With DFT (PBEsol), we obtain for the Ge1 Sb2 Sn1 Te5(010) surface (space group Cm, no. 8) (slab thickness = 9.2 Å) a surface energy γ of 0.28 J/m^2.
Calculations on the C1 Hf1 Ti1(010) surface (space group Cmmm, no. 65) (slab thickness = 7.6 Å) with DFT (PBEsol) yield a surface energy γ of 2.72 J/m^2.
With optB86b-vdW, we obtain for the (110) surface of rock-salt ZrC (space group Fm-3m) (8.3 Å film) (remark: doubtful: it includes the strain energy of another functional's geometry) a surface energy γ of 3.60 J/m^2. Experiment gives ZrC (Fm-3m) a mean surface energy of 0.9 J/m².
Calculations on the calcium nitride hydride(11-20) surface (space group P-3m1, no. 164) (slab thickness = 3.5 Å) with DFT (PBE) yield a surface energy γ of 0.64 J/m^2.
Calculations on the (001) surface of AcRhN (space group P42/mmc) with DFT (r2SCAN) yield a surface energy γ of 1.35 J/m^2.
With revPBE+SOC, we obtain for the (11-20) surface of nickeline (NiAs) (space group P63/mmc) (5.5 Å film) (remark: doubtful: it includes the strain energy of another functional's geometry) a surface energy γ of 0.86 J/m^2.
Calculations on the (201) surface of SmPt2Si2 (space group P4/nmm) with DFT (r2SCAN) yield a surface energy γ of 1.48 J/m^2.
Calculations on the cubic perovskite strontium hafnium sulfide(100) surface with DFT (r2SCAN) (remark: perhaps lowered by a distortion) yield a surface energy γ of 0.45 J/m^2.
Calculations on the Al1 Ga1 In1 Sb3(100) surface (space group Imm2, no. 44) (slab thickness = 11.1 Å) with DFT (PBEsol) yield a surface energy γ of 0.52 J/m^2.
Calculations on the (001) surface of Bi2O2Te (space group I4/mmm) with r2SCAN+rVV10 (remark: may be polar) yield a surface energy γ of 1.17 J/m^2.
Calculations on the Ba1 Cu1 O3 Sr1(100) surface (space group Pmmn, no. 59) (slab thickness = 7.4 Å) with vdW-DF2 (remark: doubtful: it includes the strain energy of another functional's geometry) yield a surface energy γ of 1.33 J/m^2.
Calculations on the Nb4 Sc1(001) surface (space group P4/nmm, no. 129) with DFT (PBE) yield a surface energy γ of 0.83 J/m^2.
Calculations on the Al1 La1 Mg1(001) surface (space group Imma, no. 74) with DFT (r2SCAN) yield a surface energy γ of 1.01 J/m^2.
Calculations on the Ce1 Hf1 Re4(0001) surface (space group P-3m1, no. 164) (different surface termination) with DFT (PBE) yield a surface energy γ of 2.00 J/m^2.
With DFT (PBE), we obtain for the Al3 Ga1 In2 N6(10-10) surface (space group P31m, no. 157) (slab thickness = 9.9 Å) a surface energy γ of 1.49 J/m^2.
Calculations on the (20-1) surface of HfZr2 (space group C2/m) with DFT (r2SCAN) yield a surface energy γ of 2.03 J/m^2.
Calculations on the fluorite-type cobalt disilicide(110) surface (space group Fm-3m, no. 225) (slab thickness = 9.4 Å) with DFT (PBE) (remark: doubtful: it includes the strain energy of another functional's geometry) yield a surface energy γ of 1.74 J/m^2.
With DFT (PBE), we obtain for the As3 Pa2 Rb1(0001) surface (space group P-3m1, no. 164) (different surface termination) a surface energy γ of 0.62 J/m^2.
With r2SCAN+rVV10, we obtain for the P13 Se11 Zr12(001) surface (space group Pmm2, no. 25) a surface energy γ of 0.30 J/m^2.
With r2SCAN+rVV10, we obtain for the Ge2 Ni2 Th1(112) surface (space group I4/mmm, no. 139) (spin-restricted) a surface energy γ of 1.80 J/m^2.
With DFT (r2SCAN), we obtain for the (110) surface of LiAlGeO4 (space group Imma) (remark: may be polar) a surface energy γ of 1.58 J/m^2.
With DFT (r2SCAN), we obtain for the Rh1 Sb1 Y1(100) surface (space group F-43m, no. 216) a surface energy γ of 1.09 J/m^2.
With DFT (PBE), we obtain for the Pd1 S1 Se1(010) surface (space group P21/c, no. 14) (slab thickness = 5.8 Å) (remark: doubtful: it includes the strain energy of another functional's geometry) a surface energy γ of 0.29 J/m^2.
With DFT (r2SCAN), we obtain for the hcp nickel(10-10) surface (space group P63/mmc, no. 194) (slab thickness = 8.6 Å) (remark: doubtful: it includes the strain energy of another functional's geometry) a surface energy γ of 2.11 J/m^2. As measured, Ni (Fm-3m) has a mean surface energy of 1.94 J/m² (at melting point, in vacuum, zero creep).
With DFT (r2SCAN), we obtain for the (100) facet of anhydrite (calcium sulfate) (space group Cmcm, no. 63) (slab thickness = 10.5 Å) a surface energy γ of 0.35 J/m^2.
With SevenNet-l3i5 (machine-learned potential), we obtain for the osmium diselenide(010) surface (space group Pnnm, no. 58) (slab thickness = 8.9 Å) a surface energy γ of 0.81 J/m^2.
With SevenNet-0 (machine-learned potential), we obtain for the C1 Hf2 O1(10-10) surface (space group R-3m, no. 166) (slab thickness = 5.6 Å) a surface energy γ of 2.07 J/m^2.
Calculations on the C1 N3 Ta2 W2(11-20) surface (space group P3m1, no. 156) (slab thickness = 4.4 Å) with PET-OMat-S (machine-learned potential) yield a surface energy γ of 2.59 J/m^2.
With PET-OMat-S (machine-learned potential), we obtain for the (010) surface of Ti3WCN (space group Imm2) (8.6 Å film) a surface energy γ of 1.79 J/m^2.
With DFT (PBE), we obtain for the B2 La1 Ru3(11-20) surface (space group P6/mmm, no. 191) a surface energy γ of 2.01 J/m^2.
With DFT (r2SCAN), we obtain for the (111) surface of LuOs2 (space group Fd-3m) a surface energy γ of 2.43 J/m^2.
With r2SCAN+rVV10, we obtain for the Cs1 H1 Se1 Si1(100) surface (space group C2/m, no. 12) a surface energy γ of 0.26 J/m^2.